{"formula": "a-Si-H-C-N (27 at.% H, 14 at.% C and 13 at.% N, balance Si, mass density 2.032 g cm⁻³)", "xc": "r²SCAN+rVV10", "remark": "a learned potential made the glass", "pressure [GPa]": -1.2}
{"formula": "a-Si–C–N (40 at.% Si, 51 at.% C and 9 at.% N, mass density 2.881 g cm⁻³)", "xc": "r²SCAN+rVV10", "remark": "a learned potential made the glass", "pressure [GPa]": -0.4}